First-principles data

r²SCAN gives B19 WIr (at 300 K) a cubic-to-harmonic force ratio in percent at classical thermal displacements of 12, a percentage contribution of four-phonon processes to the scattering of heat-carrying phonons of 20 and an off-diagonal contribution to lattice thermal conductivity in percent of 0.00.

r²SCAN gives Rb2GeF6 [P-3m1] (at 300 K) a cubic-to-harmonic force ratio in percent at classical thermal displacements of 18, a percentage contribution of four-phonon processes to the scattering of heat-carrying phonons of 32 and an off-diagonal contribution to lattice thermal conductivity in percent of 16.

r²SCAN gives Lu2Si2O7 (lutetium pyrosilicate) [#96] (at 600 K) a cubic-to-harmonic force ratio in percent at classical thermal displacements of 19, a percentage contribution of four-phonon processes to the scattering of heat-carrying phonons of 8 and an off-diagonal contribution to lattice thermal conductivity in percent of 16.

r²SCAN predicts that CaMgGeO4 [#62] (at 600 K) has a cubic-to-harmonic force ratio in percent at classical thermal displacements of 22, a percentage contribution of four-phonon processes to the scattering of heat-carrying phonons of 8 and an off-diagonal contribution to lattice thermal conductivity in percent of 16.

r²SCAN gives Pt2Mo-type VNi2 (at 300 K) a cubic-to-harmonic force ratio in percent at classical thermal displacements of 14, a percentage contribution of four-phonon processes to the scattering of heat-carrying phonons of 10 and an off-diagonal contribution to lattice thermal conductivity in percent of 0.00.

r²SCAN gives B6C [#166] (at 600 K) a cubic-to-harmonic force ratio in percent at classical thermal displacements of 18, a percentage contribution of four-phonon processes to the scattering of heat-carrying phonons of 4 and an off-diagonal contribution to lattice thermal conductivity in percent of 2.

r2SCAN+U predicts that Sr2CoWO6 [P21/c] (at 600 K) has a cubic-to-harmonic force ratio in percent at classical thermal displacements of 21, a percentage contribution of four-phonon processes to the scattering of heat-carrying phonons of 17 and an off-diagonal contribution to lattice thermal conductivity in percent of 31.

r²SCAN predicts that Cu6GeWS8 [#186] (at 300 K) has a cubic-to-harmonic force ratio in percent at classical thermal displacements of 20, a percentage contribution of four-phonon processes to the scattering of heat-carrying phonons of 11 and an off-diagonal contribution to lattice thermal conductivity in percent of 2.

r²SCAN gives ScSeS [C2/m] (at 300 K) a cubic-to-harmonic force ratio in percent at classical thermal displacements of 19, a percentage contribution of four-phonon processes to the scattering of heat-carrying phonons of 10 and an off-diagonal contribution to lattice thermal conductivity in percent of 2.

r²SCAN gives double perovskite Ca2InOsO6 (at 600 K) a cubic-to-harmonic force ratio in percent at classical thermal displacements of 22, a percentage contribution of four-phonon processes to the scattering of heat-carrying phonons of 16 and an off-diagonal contribution to lattice thermal conductivity in percent of 24.

r²SCAN gives GaNbO4 (gallium niobate) [#30] (at 300 K) a cubic-to-harmonic force ratio in percent at classical thermal displacements of 13, a percentage contribution of four-phonon processes to the scattering of heat-carrying phonons of 6 and an off-diagonal contribution to lattice thermal conductivity in percent of 12.

r2SCAN+U+rVV10 gives Cs3Mo2Cl9 (cesium molybdenum chloride) [#194] (at 300 K) a cubic-to-harmonic force ratio in percent at classical thermal displacements of 22, a percentage contribution of four-phonon processes to the scattering of heat-carrying phonons of 12 and an off-diagonal contribution to lattice thermal conductivity in percent of 20.

r2SCAN+rVV10 gives CsHoS2 (cesium holmium sulfide) [#166] (at 600 K) a cubic-to-harmonic force ratio in percent at classical thermal displacements of 29, a percentage contribution of four-phonon processes to the scattering of heat-carrying phonons of 20 and an off-diagonal contribution to lattice thermal conductivity in percent of 5.

r²SCAN gives TaO2 (tantalum dioxide) [#88] (at 300 K) a cubic-to-harmonic force ratio in percent at classical thermal displacements of 15, a percentage contribution of four-phonon processes to the scattering of heat-carrying phonons of 3 and an off-diagonal contribution to lattice thermal conductivity in percent of 7.

r2SCAN+rVV10 predicts that MgHgZn2Se4 (magnesium mercury zinc selenide) [#121] (at 300 K) has a cubic-to-harmonic force ratio in percent at classical thermal displacements of 23, a percentage contribution of four-phonon processes to the scattering of heat-carrying phonons of 25 and an off-diagonal contribution to lattice thermal conductivity in percent of 4.

r2SCAN+U predicts that liebenbergite (nickel orthosilicate) (at 300 K) has a cubic-to-harmonic force ratio in percent at classical thermal displacements of 14, a percentage contribution of four-phonon processes to the scattering of heat-carrying phonons of 3 and an off-diagonal contribution to lattice thermal conductivity in percent of 3.

r²SCAN gives K2Na2CeO4 [C2/m] (at 300 K) a cubic-to-harmonic force ratio in percent at classical thermal displacements of 19, a percentage contribution of four-phonon processes to the scattering of heat-carrying phonons of 7 and an off-diagonal contribution to lattice thermal conductivity in percent of 7.

r2SCAN+U predicts that ilmenite-type manganese metagermanate [#148] (at 300 K) has a cubic-to-harmonic force ratio in percent at classical thermal displacements of 13, a percentage contribution of four-phonon processes to the scattering of heat-carrying phonons of 6 and an off-diagonal contribution to lattice thermal conductivity in percent of 3.

r²SCAN gives LaY3Sc4O12 (lanthanum yttrium scandium oxide) [#6] (at 300 K) a cubic-to-harmonic force ratio in percent at classical thermal displacements of 14, a percentage contribution of four-phonon processes to the scattering of heat-carrying phonons of 13 and an off-diagonal contribution to lattice thermal conductivity in percent of 20.

r²SCAN predicts that Sr3HoRhO6 (strontium holmium rhodium oxide) [#167] (at 600 K) has a cubic-to-harmonic force ratio in percent at classical thermal displacements of 20, a percentage contribution of four-phonon processes to the scattering of heat-carrying phonons of 9 and an off-diagonal contribution to lattice thermal conductivity in percent of 18.

r²SCAN gives MAB phase Mn2AlB2 [Cmmm] (at 600 K) a cubic-to-harmonic force ratio in percent at classical thermal displacements of 20, a percentage contribution of four-phonon processes to the scattering of heat-carrying phonons of 8 and an off-diagonal contribution to lattice thermal conductivity in percent of 1.

r²SCAN predicts that BaTiN2 (barium titanium nitride) [#129] (at 300 K) has a cubic-to-harmonic force ratio in percent at classical thermal displacements of 14, a percentage contribution of four-phonon processes to the scattering of heat-carrying phonons of 6 and an off-diagonal contribution to lattice thermal conductivity in percent of 2.

r²SCAN predicts that ZnSnF6 [R-3] (at 300 K) has a cubic-to-harmonic force ratio in percent at classical thermal displacements of 19, a percentage contribution of four-phonon processes to the scattering of heat-carrying phonons of 12 and an off-diagonal contribution to lattice thermal conductivity in percent of 7.

r²SCAN predicts that Sm2O2Te [#139] (at 300 K) has a cubic-to-harmonic force ratio in percent at classical thermal displacements of 15, a percentage contribution of four-phonon processes to the scattering of heat-carrying phonons of 12 and an off-diagonal contribution to lattice thermal conductivity in percent of 2.